Computed values

[r2SCAN+rVV10] magnesium scandium sulfide MgSc6S8 [Fm-3m, cubic]: unit-cell volume (60 atoms) = 1111 Å³
[PBEsol] Mg5Ga intermetallic [R32, rhombohedral]: unit cell volume (hexagonal axes) = 379.6 Å³, number of formula units Z = 3
[r2SCAN+rVV10] Ca2NbON2 [P-3m1]: volume of the unit cell (Z = 1) = 74.70 Å³
[r2SCAN] niobium vanadium molybdenum boride NbVMo2B4 [Amm2, orthorhombic]: cell volume (Z = 2) = 164.5 Å³
[r2SCAN+rVV10] KPbBiSe3 [P21/m]: unit-cell volume = 357.6 Å³, number of atoms in the cell = 12
[SevenNet-0 (machine-learned potential)] Co3In2Bi2 intermetallic [C2/m, monoclinic]: volume of the unit cell (14 atoms) = 269.3 Å³
[r2SCAN] inverse Heusler Mn2CoAl [F-43m] (remark: doubtful): unit cell volume (16 atoms) = 207.4 Å³
[r2SCAN+U+rVV10] MoSeF7 [P-3m1, trigonal]: unit-cell volume (18 atoms) = 284.4 Å³
[LDA] copper scandium tin oxide CuScSn2O6 [Amm2, orthorhombic]: unit-cell volume (20 atoms) = 251.3 Å³
[PBEsol] CsMgF3 [Pm-3m]: unit cell volume = 73.02 Å³, number of atoms in the cell = 5
[PBEsol] Sr2In2O2Te3 [C2/m, monoclinic]: volume of the conventional unit cell = 454.8 Å³, number of atoms in the cell = 18
[r2SCAN+rVV10] Zn2Ge2Te5 [P-3m1, trigonal]: unit-cell volume (9 atoms) = 257.2 Å³
[PBEsol] NbIrPb intermetallic [F-43m, cubic]: unit cell volume = 243.9 Å³, number of formula units Z = 4
[r2SCAN+D3(BJ)-ATM] Hf3RhPd2Al3 [P-62m]: volume of the conventional unit cell = 153.3 Å³, number of atoms in the cell = 9
[r2SCAN+U] magnesium iron vanadium oxide MgFeVO4 [Imma, orthorhombic]: volume of the unit cell = 293.7 Å³, number of atoms in the cell = 28
[PBE] Mg6S3SeTe2 [P3m1, trigonal]: unit cell volume = 325.8 Å³, number of formula units Z = 1
[MS0] tungsten vanadium nitride WV3N4 [P3m1, trigonal]: unit cell volume (8 atoms) = 87.57 Å³
[r2SCAN+rVV10] B4N3P [Amm2, orthorhombic]: volume of the conventional unit cell = 337.0 Å³, number of formula units Z = 4
[PBEsol] L12 LuGa3: volume of the unit cell = 70.63 Å³, number of atoms in the cell = 4
[r2SCAN] TlAlSiO4 [Pnma, orthorhombic]: conventional cell volume = 421.7 Å³, number of atoms in the cell = 28, volume per atom = 15.06 Å³
[r2SCAN] CuAl2Ge2As5 [Imm2, orthorhombic]: volume of the conventional unit cell = 447.4 Å³, number of formula units Z = 2
[PBEsol] Rb2InBiI6 [Fm-3m]: unit cell volume (40 atoms) = 1881 Å³
[r2SCAN] lithium zinc gallium selenide LiZn2GaSe4 [I-42m, tetragonal]: conventional cell volume = 366.4 Å³, number of formula units Z = 2
[r2SCAN+rVV10] MgAlO(PO4) [P21/c, monoclinic]: cell volume (Z = 4) = 392.6 Å³